Nb3Ni2 intermetallic (space group I4/mmm) / r2SCAN meta-GGA / unit cell volume (10 atoms) 151.1 Å³
Sr4Y3Sc5O16 (space group Pm) / HSE06 hybrid DFT / unit cell volume 370.3 Å³ / number of formula units Z 1 / volume per atom 13.22 Å³
K4HgP2 (space group R-3m) / DFT-LDA / unit cell volume (hexagonal axes, 21 atoms) 693.6 Å³
cesium copper iodide (CsCu2I3) (space group Cmcm) / HSE06 hybrid DFT / unit cell volume 915.6 Å³ / number of formula units Z 4
ordered Hg0.25Zn0.75Se0.25S0.75 (space group Pmm2) / PET-OMat-S (machine-learned potential) / unit cell volume (8 atoms) 180.6 Å³ / volume per atom 22.58 Å³
Na2TeCl4I2 (space group I4/m) / SevenNet-0+D3(BJ) (machine-learned potential) / unit cell volume (Z = 2) 576.3 Å³ / volume per atom 32.02 Å³
Be2CsSbBr8 (space group R-3) / r²SCAN+rVV10 / unit cell volume (hexagonal axes) 1068 Å³ / number of formula units Z 3 / volume per atom 29.68 Å³
potassium lithium vanadium oxide (K2LiVO4) (space group I-4) / r2SCAN meta-GGA / unit cell volume (16 atoms) 239.7 Å³
Ga6PAs5 (space group Cm) / r2SCAN meta-GGA / unit cell volume 535.4 Å³ / number of atoms in the cell 24
ordered Hg0.5Zn0.5Te (space group P3m1) / Stillinger-Weber (force field) / unit cell volume 123.5 Å³ / number of atoms in the cell 4 / volume per atom 30.88 Å³
scheelite ReNaO4 / HSE06 hybrid DFT / unit cell volume 346.8 Å³ / number of formula units Z 4 / volume per atom 14.45 Å³
ErIrGe (space group Pnma) / r2SCAN meta-GGA / unit cell volume (12 atoms) 218.3 Å³ / volume per atom 18.19 Å³
pyrochlore Zr2Y2O7 / r²SCAN+D3(BJ) / unit cell volume 1146 Å³ / number of formula units Z 8
LaRh3B (space group Pm-3m) / BLYP / unit cell volume 82.78 Å³ / number of atoms in the cell 5 / volume per atom 16.56 Å³
La3IrSb (space group Pnma) / r²SCAN+rVV10 / unit cell volume 607.4 Å³ / number of atoms in the cell 20
calcium tin bromide (Ca3SnBr8) (space group R-3m) / r²SCAN+rVV10 / unit cell volume (hexagonal axes) 1175 Å³ / number of atoms in the cell 36